Simulation summary

Ta$_{0.6}$Ti$_{0.4}$O$_{2.3}$ glass by r²SCAN+rVV10 (remark: a learned potential made the glass) => ε$_{∞}$ 4.85, static dielectric constant κ 25.5